* Co5 Mg1 V4 (P4/mmm): SevenNet-0 (machine-learned potential) unit cell volume (10 atoms) 126.3 Å³
* Al2 Au1 Ni1 (P3m1): DFT-HSE06 unit cell volume 59.65 Å³, number of atoms in the cell 4
* Co3 Fe6 Ni1 (Amm2): EAM (force field) unit cell volume 229.2 Å³, number of formula units Z 2
* NbMoS4 (P-6m2): GFN1-xTB (tight binding) unit cell volume 102.3 Å³, number of formula units Z 1
* Fe4 In1 Y1 (F-43m): DFT-r2SCAN unit cell volume (Z = 4) 381.8 Å³
* fergusonite YTaO4 (C2/c): DFT-HSE06 unit cell volume 293.2 Å³, number of atoms in the cell 24, volume per atom 12.22 Å³
* O4 Ta1 Ti1 (Cmmm): DFT-PBE unit cell volume (12 atoms) 137.3 Å³
* Ag1 Al3 (Pm-3m): WC unit cell volume 65.93 Å³, number of atoms in the cell 4, volume per atom 16.48 Å³
* K1 Rh1 Se2 (R3m): DFT-PBEsol unit cell volume (hexagonal axes) 269.7 Å³, number of formula units Z 3, volume per atom 22.47 Å³
* NaCr2O3 (P-3m1): DFT-r2SCAN unit cell volume (Z = 1) 61.74 Å³
* As4 Hg1 Mg1 Pb2 (I-4): DFT-PBEsol unit cell volume 469.9 Å³, number of formula units Z 2, volume per atom 29.37 Å³
* Pd3 Sc1 Zn2 (P4/mmm): DFT-PBEsol unit cell volume 89.64 Å³, number of atoms in the cell 6
* O6 Ru1 Sr2 Ti1 (P4/mmm): MACE-MPA-0 (machine-learned potential) unit cell volume (Z = 1) 124.5 Å³
* Au1 Li2 Tl1 (F-43m): DFT-r2SCAN unit cell volume (16 atoms) 285.4 Å³
* Ag1 As1 Mg1 (P4/nmm): DFT-PBEsol unit cell volume 111.8 Å³, number of atoms in the cell 6
* Fe2 La1 Si1 (C2/m): PET-OMat-S (machine-learned potential) unit cell volume (8 atoms) 147.7 Å³